According to r2SCAN, V$_{3}$Si on top of In$_{2}$AsP(001) has an interface energy E$_{int}$ of 0.862 J/m^2.
According to r2SCAN, ZrCr$_{2}$ on top of InAlP$_{2}$(110) has an interface energy E$_{int}$ of -0.48 J/m^2.
According to r2SCAN, ErGa$_{3}$ on top of 4H-SiC(000$\bar{1}$) has an interface energy E$_{int}$ of 1.44 J/m^2.
At the r2SCAN level, V$_{3}$Si on top of AlN(000$\bar{1}$) shows an interface energy E$_{int}$ of 1.87 J/m^2.